Simulation summary

Formula, Symmetry, Case, Theory, Remark, Migration barrier (in all three dimensions) [eV]
Si, Fd-3m, "V migration by the interstitial mechanism, diamond-cubic, charge 0, unpaired electrons: 1", hybrid DFT (HSE06), "If the spin changes on the way, to 5 unpaired electrons, the barrier in r2SCAN could be as low as 1.18 eV; In HSE06 the form with 5 unpaired electrons is 0.09 eV lower, and its own barrier is 1.00 eV; If the spin changes on the way, to 3 unpaired electrons, the barrier in r2SCAN could be as low as 1.38 eV; If the spin changes on the way, to 3 unpaired electrons, the barrier in HSE06 could be as low as 1.12 eV", 1.52